Q: What does DFT (r2SCAN) give for HfTa3Mn8 (P3m1)?
A: The size of the spin moment per hafnium atom with spin-orbit interaction included is 0.20 μ_B, the size of the spin moment per tantalum atom with spin-orbit interaction included is 0.22 μ_B and the total spin moment M_spin with spin–orbit coupling (SOC) is 5.21 μB per formula unit.

Q: What does r²SCAN+U give for Tl3UCl6 (P21/c)?
A: The size of the spin moment per uranium atom with spin-orbit interaction included is 2.60 μ_B and the total spin moment M_spin with spin–orbit coupling (SOC) is 2.90 μB per formula unit.

Task: estimate the DFT (r2SCAN) result for AgAu2O4 (I41/a).
Answer: size of the spin moment per silver atom with spin-orbit interaction included 0.39 μ_B and total spin moment M_spin with spin–orbit coupling (SOC) 0.99 μB per formula unit

Task: estimate the r²SCAN+rVV10 result for NaLiPaCl6 (P-31c).
Answer: size of the spin moment per protactinium atom with spin-orbit interaction included 0.86 μ_B and total spin moment M_spin with spin–orbit coupling (SOC) 0.93 μB per formula unit

Q: What does DFT (r2SCAN) give for Nb6VPt (Pm-3)?
A: The size of the spin moment per vanadium atom with spin-orbit interaction included is 1.31 μ_B and the total spin moment M_spin with spin–orbit coupling (SOC) is 1.50 μB per formula unit.

Q: What does DFT (r2SCAN) give for Ni2RhPt (I-4m2)?
A: The size of the spin moment per nickel atom with spin-orbit interaction included is 0.91 μ_B, the size of the spin moment per rhodium atom with spin-orbit interaction included is 0.88 μ_B, the size of the spin moment per platinum atom with spin-orbit interaction included is 0.43 μ_B and the total spin moment M_spin with spin–orbit coupling (SOC) is 2.96 μB per formula unit.

Q: What does r²SCAN+rVV10 give for KRhNpSe3 (P21/m)?
A: The size of the spin moment per rhodium atom with spin-orbit interaction included is 0.37 μ_B and the size of the spin moment per neptunium atom with spin-orbit interaction included is 3.22 μ_B.

Task: estimate the r²SCAN+U+rVV10 result for Tl2MnCl5 (Cm).
Answer: size of the spin moment per manganese atom with spin-orbit interaction included 3.71 μ_B and total spin moment M_spin with spin–orbit coupling (SOC) 4.00 μB per formula unit

Q: What does DFT (r2SCAN) give for Y2VPt3Si4 (P-4m2)?
A: The size of the spin moment per vanadium atom with spin-orbit interaction included is 1.84 μ_B.

Q: What does DFT (r2SCAN) give for K4BaNp3O12 (Im-3m)?
A: The size of the spin moment per neptunium atom with spin-orbit interaction included is 0.86 μ_B.

Task: estimate the r²SCAN+U result for KRa2Ni2F9 (R3m).
Answer: size of the spin moment per nickel atom with spin-orbit interaction included 1.72 μ_B

Q: What does r²SCAN+U give for RaVF6 (C2/m)?
A: The size of the spin moment per vanadium atom with spin-orbit interaction included is 0.78 μ_B and the total spin moment M_spin with spin–orbit coupling (SOC) is 1.00 μB per formula unit.

Q: What does DFT (r2SCAN) give for Ni5Ir (Amm2)?
A: The size of the spin moment per iridium atom with spin-orbit interaction included is 0.71 μ_B and the total spin moment M_spin with spin–orbit coupling (SOC) is 4.54 μB per formula unit.

Q: What does r²SCAN+U give for CeI2Br (P21/m)?
A: The size of the spin moment per cerium atom with spin-orbit interaction included is 1.00 μ_B and the total spin moment M_spin with spin–orbit coupling (SOC) is 0.99 μB per formula unit.

Task: estimate the DFT (r2SCAN) result for Rb4PbNp3O12 (Im-3m).
Answer: size of the spin moment per neptunium atom with spin-orbit interaction included 0.88 μ_B

Task: estimate the DFT (r2SCAN) result for Li2UZr2S6 (C2/m).
Answer: size of the spin moment per uranium atom with spin-orbit interaction included 2.07 μ_B

Task: estimate the r²SCAN+rVV10 result for CsNaPaS3 (P21/m).
Answer: size of the spin moment per protactinium atom with spin-orbit interaction included 0.81 μ_B and total spin moment M_spin with spin–orbit coupling (SOC) 0.92 μB per formula unit

Q: What does r²SCAN+U+rVV10 give for TlNiFe2Cl8 (Cm)?
A: The size of the spin moment per nickel atom with spin-orbit interaction included is 1.64 μ_B and the total spin moment M_spin with spin–orbit coupling (SOC) is 7.00 μB per formula unit.

Q: What does DFT (r2SCAN) give for Li3AmP2 (P-3m1)?
A: The size of the spin moment per americium atom with spin-orbit interaction included is 5.85 μ_B.

Task: estimate the DFT (r2SCAN) result for Pa2AmO6 (P-3m1).
Answer: size of the spin moment per protactinium atom with spin-orbit interaction included 0.05 μ_B and size of the spin moment per americium atom with spin-orbit interaction included 5.44 μ_B

Q: What does DFT (r2SCAN) give for Sr2Cu2CmRuO9 (P3m1)?
A: The size of the spin moment per copper atom with spin-orbit interaction included is 0.72 μ_B, the magnitude of the Cm spin magnetic moment with spin-orbit coupling is 6.40 μ_B, the size of the spin moment per ruthenium atom with spin-orbit interaction included is 1.47 μ_B and the total spin moment M_spin with spin–orbit coupling (SOC) is 3.86 μB per formula unit.

Q: What does r²SCAN+rVV10 give for Cs2AcNpSe4 (P2/m)?
A: The size of the spin moment per neptunium atom with spin-orbit interaction included is 3.64 μ_B and the total spin moment M_spin with spin–orbit coupling (SOC) is 3.88 μB per formula unit.

Task: estimate the r²SCAN+U result for Ce2U2O7 (Fd-3m).
Answer: size of the spin moment per cerium atom with spin-orbit interaction included 0.93 μ_B, size of the spin moment per uranium atom with spin-orbit interaction included 1.53 μ_B and total spin moment M_spin with spin–orbit coupling (SOC) 5.78 μB per formula unit

Q: What does r²SCAN+rVV10 give for TlAg2TcBr8 (P-1)?
A: The size of the spin moment per technetium atom with spin-orbit interaction included is 1.95 μ_B.

Task: estimate the DFT (r2SCAN) result for FeNi2PdPt (P21/m).
Answer: size of the spin moment per iron atom with spin-orbit interaction included 3.26 μ_B, size of the spin moment per nickel atom with spin-orbit interaction included 0.90 μ_B, size of the spin moment per palladium atom with spin-orbit interaction included 0.31 μ_B, size of the spin moment per platinum atom with spin-orbit interaction included 0.35 μ_B and total spin moment M_spin with spin–orbit coupling (SOC) 5.44 μB per formula unit

Task: estimate the DFT (r2SCAN) result for CeAcPa2O8 (I-4m2).
Answer: size of the spin moment per cerium atom with spin-orbit interaction included 0.79 μ_B and total spin moment M_spin with spin–orbit coupling (SOC) 0.94 μB per formula unit

Task: estimate the r²SCAN+U result for Rb2AlPu3O12 (C2/m).
Answer: size of the spin moment per oxygen atom with spin-orbit interaction included 0.09 μ_B

Task: estimate the r²SCAN+U+rVV10 result for Tl2InVBr6 (P-1).
Answer: size of the spin moment per vanadium atom with spin-orbit interaction included 1.88 μ_B

Task: estimate the r²SCAN+rVV10 result for Rb2PaNp2Se6 (C2/m).
Answer: size of the spin moment per protactinium atom with spin-orbit interaction included 0.94 μ_B, size of the spin moment per neptunium atom with spin-orbit interaction included 3.57 μ_B and total spin moment M_spin with spin–orbit coupling (SOC) 8.68 μB per formula unit

Task: estimate the r²SCAN+rVV10 result for Cs2NaPa3S8 (R3m).
Answer: size of the spin moment per protactinium atom with spin-orbit interaction included 0.51 μ_B and total spin moment M_spin with spin–orbit coupling (SOC) 1.78 μB per formula unit

Q: What does DFT (r2SCAN) give for Tl2OsF6 (P-3m1)?
A: The size of the spin moment per osmium atom with spin-orbit interaction included is 0.94 μ_B.

Q: What does DFT (r2SCAN) give for Pd7Pt5 (Cm)?
A: The size of the spin moment per palladium atom with spin-orbit interaction included is 0.00 μ_B, the size of the spin moment per platinum atom with spin-orbit interaction included is 0.00 μ_B and the total spin moment M_spin with spin–orbit coupling (SOC) is 0.00 μB per formula unit.